MACE-MPA-0 (machine-learned potential) run on ZnCd2N2 in I4/mmm finished: unit cell volume = 149.5 Å³, number of formula units Z = 2
DFT (LDA) run on Ca2PbI6 in P-31m finished: cell volume = 337.8 Å³, number of atoms in the cell = 9
DFT (r2SCAN) run on Nb2ScYSi2 in Ima2 finished: cell volume V = 944.6 Å³, number of atoms in the cell = 48
DFT (PBEsol) run on Bi2LaSb in C2/m finished: conventional cell volume = 233.1 Å³, number of formula units Z = 2
r2SCAN+U run on Mn3Li4F12 in R-3 finished: conventional cell volume (hexagonal axes, 57 atoms) = 596.8 Å³
PET-MAD-S 1.6 (machine-learned potential) run on SnCN2H5I2Br in Pm finished: unit cell volume = 245.9 Å³, number of formula units Z = 1, volume per atom = 20.49 Å³
DFT (PBEsol) run on Fe13Ge3 in Pm-3m finished: volume of the unit cell = 178.4 Å³, number of atoms in the cell = 16
optB86b-vdW run on GaTlF6 in P312 finished: unit cell volume = 106.1 Å³, number of formula units Z = 1
DFT (r2SCAN) run on CoAl5 in P-3m1 finished: cell volume = 88.03 Å³, number of formula units Z = 1, volume per atom = 14.67 Å³
DFT (r2SCAN) run on GaInY2O6 in P-6m2 finished: volume of the unit cell = 132.8 Å³, number of formula units Z = 1, volume per atom = 13.28 Å³
PET-OMat-S (machine-learned potential) run on LiVC2O6 in R-3 finished: cell volume V (hexagonal axes, Z = 3) = 291.0 Å³
DFT (PBEsol) run on WTaB2 in R-3m finished: cell volume (hexagonal axes) = 136.1 Å³, number of atoms in the cell = 12
DFT (PBEsol) run on Sb2NiCS2 in Cm finished: unit cell volume = 216.6 Å³, number of formula units Z = 2
PET-OMat-S (machine-learned potential) run on hexagonal close-packed ruthenium finished: cell volume V = 27.54 Å³, number of atoms in the cell = 2
AM05 run on Al2In2HgCdO8 in Pm finished: unit cell volume = 176.2 Å³, number of formula units Z = 1
r2SCAN+D3(BJ) run on PtSeS in P3m1 finished: cell volume V = 58.93 Å³, number of formula units Z = 1, volume per atom = 19.64 Å³
DFT (r2SCAN) run on VNbN in P4/nmm finished: unit cell volume (Z = 2) = 69.82 Å³
DFT (PBE) run on AlB2-type lutetium disilicide finished: volume of the unit cell = 54.98 Å³, number of formula units Z = 1
MACE-MPA-0 (machine-learned potential) run on BaCaTi2O6 in Pm finished: unit-cell volume = 126.9 Å³, number of formula units Z = 1
DFT (PBEsol) run on ZnHgMg2S4 in R3m finished: volume of the unit cell (hexagonal axes) = 536.8 Å³, number of formula units Z = 3, volume per atom = 22.37 Å³
DFT (r2SCAN) run on zinc-blende aluminum nitride finished: cell volume V = 83.44 Å³, number of atoms in the cell = 8
DFT (r2SCAN) run on Pt4Pd4Sb in I4/mmm finished: unit cell volume (Z = 2) = 279.5 Å³
r2SCAN+U run on FeGaRh2O6 in P-6m2 finished: cell volume V (Z = 1) = 106.5 Å³, volume per atom = 10.65 Å³
MACE-MPA-0 (machine-learned potential) run on Pt8Pd2ZnHg in I4/mmm finished: cell volume = 379.1 Å³, number of atoms in the cell = 24